RbAgI2O6 (Pm) by HSE06 => calculated direct gap Eg,dir 4.077 eV
Cu(SeO2)2(AsF6)2 (C2) by r2SCAN => density-of-states mass of conduction electrons 11 m0, electron effective density of states (Nc) at 300 K 9.3e+20 cm⁻³, E(next same-spin CB) − E(lowest CB) 0.18 eV, energy separation to the opposite-spin conduction band minimum 0.91 eV, density of states effective mass of holes 13 m0, effective density of states in the valence band at 300 K 1.2e+21 cm⁻³
LiBaPb3B3N6 (R-3m) by PET-MAD-S 1.6 (machine-learned potential) => elastic stiffness c44 28.01 GPa, ν (Hill average) 0.336, longitudinal wave speed cL in a polycrystal 4.111 km s⁻¹, vt (polycrystal) 2.046 km s⁻¹, θD from the mean sound velocity 275.6 K
Ag3FeBr6 (P21) by r2SCAN+U+rVV10 => Fe–Br nearest-neighbor distance 2.34 Å, Ag–Br nearest-neighbor distance 2.64 Å
body-centered cubic tungsten(110)/monoclinic lanthanum tantalate (100) interface by r2SCAN+rVV10 (remark: this method failed a lab check: work of separation) => separation work 1.42 J m-2
cubic gallium antimonide, defect pair of a Be atom occupying a Ga lattice site and a Sb vacancy by HSE06 (remark: the host may rearrange around Be_Ga–v_Sb(-2); shallow levels aren't counted) => lowest stable q -2 e
La3Sn2Ge2 (Immm) by r2SCAN => La 5d orbital occupancy per atom 2.2, occupied La 5d band center relative to the Fermi level -1.80 eV, La 4f orbital occupancy per atom 0.1, occupied La 4f band center relative to the Fermi level -1.43 eV, Sn 5s orbital occupancy per atom 1.3, occupied Sn 5s band center relative to the Fermi level -7.33 eV
Ti2VMo6 (C2/m) by r2SCAN => magnetisation μ0M 0.056 T, degree of spin polarisation at the Fermi energy -10 %
Co5Pd8S14 (C222) by r2SCAN (remark: the magnetic order is undecided) => maximum local moment m_max 2.00 μB, magnetisation μ0M 0.04 T, magnitude of the spin polarisation of the Fermi-level density of states 13 %
amorphous Te0.5Ga0.3Ge0.14As0.06 by r2SCAN+rVV10 (remark: a learned potential made the glass; this method failed its lab check; its conductivities tend to be low) => vibrational thermal conductivity at 600 K in the Allen–Feldman model 0.167 W m-1 K-1
GaAl3SbAs3 (R3m), -2.4% uniaxial strain along [1-100] by M08-HX => calculated VBM–CBM gap 2.72 eV
In2CCl2 (P-3m1) by HSE06 (remark: without LO-TO splitting) => highest Γ-point phonon frequency 494 cm^-1
ScCoCuAl (F-43m) by r2SCAN => real part of the dielectric constant at a wavelength of 633 nm -2.3, Im(ε) at 633 nm 16
RhPd2Bi4 (C2/m) by r2SCAN => elastic stiffness constant C44 36.4 GPa, elastic stiffness constant C55 30.8 GPa, elastic stiffness constant C66 32.4 GPa, elastic stiffness constant C15 -14.5 GPa, elastic stiffness constant C25 5.3 GPa, elastic stiffness constant C35 15.1 GPa
K2CaHgBr6 (R3) by r2SCAN+rVV10 shifted to the HSE06 gap => refractive index perpendicular to the c axis at 589 nm 1.91, index of refraction for c-polarized light (589 nm) 1.90
Ta2VB2 (P4/mbm) by r2SCAN => current spin polarisation (positive for majority spin) 0.00 %, ħω_p (minimum over directions) 4.03 eV, maximum directional plasma frequency ωp,max 4.69 eV, ρλ 15.2 10⁻¹⁶ Ω m², minimum ρλ over the transport axes 12.9 10⁻¹⁶ Ω m², resistivity–mean free path product along the least favorable axis 16.6 10⁻¹⁶ Ω m²